DFT results

ZnGa2SiAs4 (No. 121), (110) facet, terminated by Ga2As2 over ZnSiAs2, from the bulk band edges | r2SCAN meta-GGA | surface electron affinity 3.9 eV
Pt3Se4Te2 (No. 8), freestanding sheet, thickness 1 layer | DFT-LDA (remark: doubtful) | surface electron affinity 4.2 eV
In2AlSb3 (I-4m2), (100) surface, ending in In2AlSb3 over In2AlSb3, from the bulk band edges | HSE06 hybrid DFT | surface electron affinity 4.0 eV
dilanthanum trisulfide (No. 62), (101) facet, terminated by La (out of LaS) over S (out of LaS) and S, from the bulk band edges | r2SCAN+rVV10 | surface electron affinity 3.5 eV